* Ni2In-type MnPtGa: DFT (r2SCAN) energy of the cheapest swap of two unlike atoms 1.27 eV
* SrNiF6 (#166), (11-20) surface, 10.7 Å thick film: r2SCAN+rVV10 surface ionization energy 9.3 eV
* Fe2Co3 (#139): DFT (r2SCAN) interband ε2 (3 eV) 21, interband ε2 (5 eV) 4.5
* Sc4C2BiP (#187): DFT (r2SCAN) band centre from the Fermi level (filled shells, Bi 6p) -2.90 eV, electrons per atom (filled shells, P 3p) 4.0, band centre from the Fermi level (filled shells, P 3p) -2.36 eV